DFT results

C2As4O4Se3 [C2/c] by rVV10 → volume of the conventional unit cell (Z = 4) 1099 Å³
AlFe4Hf3 [R-3m, No. 166] by vdW-DF2 → volume of the conventional unit cell (hexagonal axes, 24 atoms) 366.9 Å³
CsLi2RbS2 [P4mm, No. 99] by r2SCAN → volume of the conventional unit cell 149.5 Å³, number of formula units Z 1, volume per atom 24.92 Å³
BiF6Lu [Pmc21, No. 26] by r2SCAN → volume of the conventional unit cell 205.4 Å³, number of atoms in the cell 16
CaIInO6 [P-31c, No. 163] by r2SCAN → volume of the conventional unit cell 243.0 Å³, number of atoms in the cell 18
C18H12N2S2 [P-1, No. 2] by rVV10 → volume of the conventional unit cell 354.0 Å³, number of atoms in the cell 34
MgRh2ZnGa2 [P-3m1] by LDA → volume of the conventional unit cell 83.20 Å³, number of formula units Z 1
Al6CrO16Sr4 [I-4m2, No. 119] by r2SCAN → volume of the conventional unit cell (54 atoms) 844.0 Å³, volume per atom 15.63 Å³
CsCuS3Zr [Cmcm, No. 63] by revPBE+D3 → volume of the conventional unit cell (24 atoms) 553.9 Å³
AsGa4In2PSb4 [Cm, No. 8] by PBEsol → volume of the conventional unit cell (Z = 2) 674.7 Å³
nickel(II) niobate [P42/mnm, No. 136] by PBEsol → volume of the conventional unit cell (18 atoms) 199.8 Å³, volume per atom 11.10 Å³
Sr2CuAg3Te4 [C222] by optPBE-vdW → volume of the conventional unit cell (Z = 2) 553.9 Å³
Ca6OTl2 [Fm-3m, No. 225] by vdW-DF3-opt1 → volume of the conventional unit cell (36 atoms) 941.8 Å³
C7H6ClN5Zn [P21/c, No. 14] by r²SCAN+rVV10 → volume of the conventional unit cell (80 atoms) 931.2 Å³, volume per atom 11.64 Å³
F6ScV [Fm-3m, No. 225] by r²SCAN+U → volume of the conventional unit cell 492.8 Å³, number of formula units Z 4, volume per atom 15.40 Å³
AlNa3P2 [Ibam, No. 72] by PET-OMAD-S (machine-learned potential) → volume of the conventional unit cell 533.0 Å³, number of formula units Z 4